DFT results

With PET-OMat-S (machine-learned potential), we obtain for Nb4GeSn3 (P-43m) a cell volume V of 238.9 Å³ and a number of formula units Z of 1.
Calculations on Te2MoO9 (P-3m1) with PET-OMat-S (machine-learned potential) yield a unit cell volume of 166.7 Å³ and a number of atoms in the cell of 12.